Calculated properties

Formula, Space group, Theory, Cell volume V [Å³], Number of formula units Z
cadmium manganese telluride (CdMnTe2), P-3m1, DFT-LDA, 95.78, 1